DFT results

r2SCAN run on orthorhombic SrY2Se4 (space group #62) finished: D_calc = 4.94 g/cm^3, E_hull (compound itself excluded from the hull) = -24 meV per atom, cohesive energy (E_coh) = 5.15 eV/atom; vs experiment: density 5 g/cm³ (CaFe2O4 type, X-ray density)
r2SCAN+rVV10 run on tetragonal ZnIn2SnSb4 (space group #82) finished: D_calc = 5.70 g/cm^3, E_hull (compound itself excluded from the hull) = 4 meV per atom, cohesive energy (E_coh) = 2.84 eV/atom
r2SCAN+rVV10 run on non-crystalline Sb-Se-In (32 at.% Se and 13 at.% In, balance Sb) (remark: a learned potential made the glass) finished: material density = 5.875 g/cm^3, E-modulus = 32.711 GPa, ⟨CN⟩ = 3.160, average bond distance = 2.807 Å, formation energy E_f = -0.123 eV/atom
r2SCAN run on hexagonal YNi3ZnAl (space group #189) finished: D_calc = 6.78 g/cm^3, E_hull (compound itself excluded from the hull) = 5 meV per atom, cohesive energy (E_coh) = 4.36 eV/atom, D(EF) = 0.44 per eV per atom
r2SCAN+rVV10 run on tetragonal SrIF (space group #129) finished: D_calc = 4.90 g/cm^3, E_hull (compound itself excluded from the hull) = -61 meV per atom, cohesive energy (E_coh) = 4.60 eV/atom
r2SCAN run on rhombohedral Sr6La2Al5Ta3O24 (space group #166) finished: D_calc = 6.69 g/cm^3, E_hull (compound itself excluded from the hull) = 9 meV per atom, cohesive energy (E_coh) = 6.64 eV/atom
PBEsol run on hexagonal SrLaNi8B2 (space group #191) finished: D_calc = 7.92 g/cm^3, E_hull (compound itself excluded from the hull) = -6 meV per atom, D(EF) = 0.33 per eV per atom
r2SCAN+rVV10 run on rhombohedral Ba6Y2CoTa3O18 (space group #148) finished: D_calc = 7.07 g/cm^3, E_hull (compound itself excluded from the hull) = 27 meV per atom, cohesive energy (E_coh) = 6.75 eV/atom
r2SCAN run on cubic MoCoZn (space group #216) finished: D_calc = 8.39 g/cm^3, cohesive energy (E_coh) = 3.61 eV/atom, D(EF) = 0.909 per eV per atom
r2SCAN run on tetragonal Ti3Al5 (space group #123) finished: D_calc = 3.65 g/cm^3
r2SCAN+rVV10 run on non-crystalline silicon germanium aluminum oxide (Ge/(Si+Ge+Al) = 0.16, Al/(Si+Ge+Al) = 0.14) (remark: a learned potential made the glass) finished: material density = 2.549 g/cm^3, E-modulus = 63.560 GPa, avg. CN of cations = 4.005, average bond distance = 1.657 Å, formation energy E_f = -2.760 eV/atom
r2SCAN run on cubic Ni7Zn6Ge2 (space group #227) finished: D_calc = 8.58 g/cm^3, E_hull (compound itself excluded from the hull) = 22 meV per atom, cohesive energy (E_coh) = 3.51 eV/atom, D(EF) = 0.41 per eV per atom; vs experiment: density 8.35 g/cm³ (filled Ni2Ti type, X-ray density, X-ray diffraction)
r2SCAN run on orthorhombic Ti5Ge2Si2 (space group #64) finished: D_calc = 5.13 g/cm^3, E_hull (compound itself excluded from the hull) = 25 meV per atom, cohesive energy (E_coh) = 5.26 eV/atom, D(EF) = 0.67 per eV per atom
r2SCAN run on trigonal Li2C9Br (space group #164) finished: D_calc = 2.38 g/cm^3, E_hull (compound itself excluded from the hull) = 9 meV per atom, cohesive energy (E_coh) = 6.38 eV/atom, D(EF) = 0.10 per eV per atom
r2SCAN+D3(BJ) run on monoclinic V2Sn3S10 (space group #12) finished: D_calc = 4.065 g/cm^3, average distance from each atom to its closest neighbor = 2.418 Å, lattice constant a = 13.20 Å, b = 3.491 Å, cell length c = 13.82 Å, β angle of the conventional unit cell = 93.58 °
r2SCAN+rVV10 run on non-crystalline zirconium lanthanum yttrium oxide (La/(Zr+La+Y) = 0.28, Y/(Zr+La+Y) = 0.25) (remark: a learned potential made the glass) finished: material density = 5.679 g/cm^3, E-modulus = 114.420 GPa, avg. CN of cations = 6.562, average bond distance = 2.284 Å, formation energy E_f = -3.748 eV/atom